Computed values

According to r2SCAN+rVV10 with HSE06 band edges, a Ca_i center in SrCa2Se3 in P-3m1 has a transition level above valence band (+2/+1) of 2.78 eV, a transition level below conduction band (+2/+1) of 0.19 eV, a transition level above valence band (+1/0) of 2.92 eV and a transition level below conduction band (+1/0) of 0.05 eV.

At the HSE level, Se on O's site in La4Si2O7Se3 in I41/amd (site 8e at 0 0.25 0.14) shows a transition level above valence band (0/-2) of 3.18 eV and a transition level below conduction band (0/-2) of 0.15 eV.

According to HSE, a Cl_S center in ordered SrSe0.2S0.8 in C2/m (Wyckoff position 4i (0.4, 0, 0.1)) (remark: further charges may be stable) has a transition level above valence band (+1/0) of 3.24 eV and a transition level below conduction band (+1/0) of 0.05 eV.

According to r2SCAN with HSE06 band edges, a vanadium-for-lanthanum substitution in lanthanum oxyselenide in P-3m1 has a transition level above valence band (+2/+1) of 1.12 eV, a transition level below conduction band (+2/+1) of 2.26 eV, a transition level above valence band (+1/0) of 1.63 eV, a transition level below conduction band (+1/0) of 1.75 eV, a transition level above valence band (0/-1) of 2.20 eV and a transition level below conduction band (0/-1) of 1.18 eV.

At the r2SCAN with HSE06 band edges level, a V_F center in SrSnF6 in Fm-3m shows a transition level above valence band (+1/0) of 5.16 eV, a transition level below conduction band (+1/0) of 2.93 eV, a transition level above valence band (0/-1) of 6.32 eV and a transition level below conduction band (0/-1) of 1.77 eV.

According to HSE, a Zr_La center in KLaTe2 in R-3m (remark: further charges may be stable) has a transition level above valence band (+1/0) of 1.70 eV and a transition level below conduction band (+1/0) of 0.50 eV.

According to r²SCAN, an In_Hf center in HfO2 glass (avg. over sites) (remark: the same calculation in HSE06 failed its lab check; a learned potential made the glass) has a transition level above valence band (0/-1) of 0.21 eV, a transition level above valence band (-1/-2) of 4.00 eV, a transition level above valence band (-2/-3) of 3.20 eV and a transition level above valence band (-1/-3) of 3.60 eV.

According to r2SCAN with HSE06 band edges, a Ge_B center in lead tetraborate in Pmn2_1 (site multiplicity 4, Wyckoff letter b, coordinates 0.12, 0.67, 0.49) (remark: further charges may be stable) has a transition level above valence band (+1/-1) of 4.07 eV, a transition level below conduction band (+1/-1) of 1.56 eV and a transition level above valence band (-1/-3) of 5.57 eV.

At the r2SCAN with HSE06 band edges level, a Sr_Ag center in AgZnVO4 in I-4 (remark: further charges may be stable) shows a transition level above valence band (+1/0) of 2.92 eV and a transition level below conduction band (+1/0) of 0.85 eV.

At the r2SCAN with HSE06 band edges level, an Al_Sb center in BaAl2Sb2O7 in R32 (remark: further charges may be stable) shows a transition level above valence band (0/-2) of 4.14 eV and a transition level below conduction band (0/-2) of 0.30 eV.

At the r2SCAN with HSE06 band edges level, F on S's site in Cu2ZnSnSe3S in P1 (remark: further charges may be stable) shows a transition level above valence band (+1/-1) of 0.63 eV and a transition level below conduction band (+1/-1) of 0.27 eV.

At the DD-RSH-CAM level, interstitial H in InAl2As3 in Cc shows a transition level above valence band (+1/-1) of 1.11 eV and a transition level below conduction band (+1/-1) of 1.06 eV.

According to HSE, a N_Te center in Cu2ZrTe3 in C2/m (Wyckoff position 4i (0.08, 0, 0.82)) has a transition level above valence band (0/-1) of 0.02 eV and a transition level below conduction band (0/-1) of 0.28 eV.

According to r2SCAN+rVV10 with HSE06 band edges, a Co_Nb center in Cu6NbVTe8 in P-42m (remark: further charges may be stable) has a transition level above valence band (-1/-2) of 1.26 eV and a transition level below conduction band (-1/-2) of 0.09 eV.

At the HSE level, a Ge_i center in Zr3GeO8 in I-42m shows a transition level above valence band (-2/-4) of 5.11 eV and a transition level below conduction band (-2/-4) of 0.61 eV.

At the r2SCAN with HSE06 band edges level, a Cl_O center in Mg2Pt3O8 in C2/m (Wyckoff position 4i (0.4, 0, 0.63)) (remark: further charges may be stable) shows a transition level above valence band (+1/0) of 1.99 eV and a transition level below conduction band (+1/0) of 1.06 eV.

According to r²SCAN, the F_i-C_N complex in wurtzite gallium nitride (remark: C_N–F_i can rearrange into a lower defect) has a transition level above valence band (0/-2) of 1.32 eV.

At the r2SCAN with HSE06 band edges level, an O_i center in rhombohedral BiAlO3 in R3c (remark: further charges may be stable) shows a transition level above valence band (0/-2) of 2.79 eV and a transition level below conduction band (0/-2) of 1.34 eV.

At the r2SCAN with HSE06 band edges level, a V_Pb center in ordered PbZr0.2Ti0.8O3 in Cmm2 (2a position with (x, y, z) = (0, 0, 0)) shows a transition level above valence band (0/-2) of 0.12 eV and a transition level below conduction band (0/-2) of 3.08 eV.

According to r2SCAN+rVV10 with HSE06 band edges, a H_i center in indium monosulfide in R3m has a transition level above valence band (+1/-1) of 1.14 eV and a transition level below conduction band (+1/-1) of 0.52 eV.

At the r2SCAN with HSE06 band edges level, a H_i center in silver metagermanate in P2_12_12_1 shows a transition level above valence band (+1/0) of 1.23 eV and a transition level below conduction band (+1/0) of 0.08 eV.

According to r2SCAN with HSE06 band edges, a Ca_i center in CaAgP in P-62m (remark: further charges may be stable) has a transition level above valence band (+2/+1) of 0.13 eV, a transition level below conduction band (+2/+1) of 0.02 eV, a transition level above valence band (+1/0) of 0.15 eV and a transition level below conduction band (+1/0) of 0.01 eV.

According to r2SCAN+rVV10 with HSE06 band edges, interstitial In in In2Se3 in Cc has a transition level above valence band (+1/0) of 1.46 eV and a transition level below conduction band (+1/0) of 0.02 eV.

At the DD-RSH-CAM level, an O_Se center in rock-salt barium selenide (remark: further charges may be stable) shows a transition level above valence band (+2/0) of 0.90 eV and a transition level below conduction band (+2/0) of 2.53 eV.

According to r2SCAN with HSE06 band edges, a V_Nb center in Sr2NbN3 in C2/c has a transition level above valence band (+3/+1) of 0.96 eV, a transition level below conduction band (+3/+1) of 2.40 eV, a transition level above valence band (+1/0) of 1.66 eV, a transition level below conduction band (+1/0) of 1.70 eV, a transition level above valence band (0/-1) of 2.40 eV and a transition level below conduction band (0/-1) of 0.96 eV.

At the r2SCAN+rVV10 with HSE06 band edges level, a V_In center in luzonite-type In0.75Ga0.25As in P-43m (remark: further charges may be stable) shows a transition level above valence band (+1/-3) of 0.57 eV and a transition level below conduction band (+1/-3) of 0.02 eV.

At the r2SCAN with HSE06 band edges level, a V_O center in tetragonal calcium tungstate (remark: further charges may be stable) shows a transition level above valence band (+2/+1) of 2.41 eV, a transition level below conduction band (+2/+1) of 3.27 eV, a transition level above valence band (+1/0) of 3.63 eV and a transition level below conduction band (+1/0) of 2.06 eV.

According to HSE, an Yb_Na center in sodium orthogermanate in P-1 (Wyckoff position 2i (0.26, 0.24, 0.01)) (remark: further charges may be stable) has a transition level above valence band (+2/+1) of 2.69 eV and a transition level below conduction band (+2/+1) of 1.97 eV.

At the r2SCAN+rVV10 with HSE06 band edges level, a V_Te center in AgCuAl2Te4 in I-4 shows a transition level above valence band (+2/0) of 0.11 eV, a transition level below conduction band (+2/0) of 2.01 eV, a transition level above valence band (0/-1) of 1.24 eV, a transition level below conduction band (0/-1) of 0.88 eV, a transition level above valence band (-1/-2) of 1.64 eV and a transition level below conduction band (-1/-2) of 0.49 eV.

According to PBE0, the V_O-V_In complex in bixbyite indium oxide (remark: the host may rearrange around v_In–v_O(+3); the host may rearrange around v_In–v_O(+2)) has a transition level above valence band (+3/+2) of 0.71 eV.

At the r2SCAN+rVV10 with HSE06 band edges level, a Co_In center in BiInS3 in P2_1/m shows a transition level above valence band (-1/-2) of 1.81 eV and a transition level below conduction band (-1/-2) of 0.16 eV.

At the HSE level, a N_P center in ordered Sr0.5Ca0.5P in P-62m (Wyckoff site 4h, x = 1/3, y = 2/3, z = 0.31) shows a transition level above valence band (+1/0) of 0.27 eV and a transition level below conduction band (+1/0) of 0.86 eV.